Calculated properties

When F6InY in P-1 is calculated with DFT (r2SCAN), the E_form is -3.60 eV atom⁻¹.
When Al4Pt4Sc3 in Immm is calculated with DFT-PBE, the E_form is -1.05 eV atom⁻¹.
When CsGaS6Si2 in P1 is calculated with DFT-PBE, the E_form is -0.86 eV atom⁻¹.
When H4N2O2 in Imm2 is calculated with HSE06+D3, the E_form is -0.43 eV atom⁻¹. When H4N2O2 (solid) is measured, the formation enthalpy is -61.3 kcal/mol (single crystal, 298 K).
We ran DFT (r2SCAN) on InMg3P3 in P21/c and found that its E_form is -0.63 eV atom⁻¹.
We ran DFT (r2SCAN) on H6Mn2V in Immm and found that its E_form is -0.12 eV atom⁻¹.
When Ti4SiC3 in P63/mmc is calculated with DFT-PBE, the E_form is -0.84 eV atom⁻¹.
We ran r2SCAN+rVV10 on GaInS3 in R3m and found that its E_form is -0.78 eV atom⁻¹.
When Pd2As in Fm-3m is calculated with DFT (r2SCAN), the E_form is -0.32 eV atom⁻¹.
We ran DFT (r2SCAN) on PbGeO3 in R-3 and found that its E_form is -1.65 eV atom⁻¹.
When B2CaNi8Th in P6/mmm is calculated with DFT (r2SCAN), the E_form is -0.43 eV atom⁻¹.
When Ba3Cl2In2O5 in I4/mmm is calculated with DFT (r2SCAN), the E_form is -2.52 eV atom⁻¹.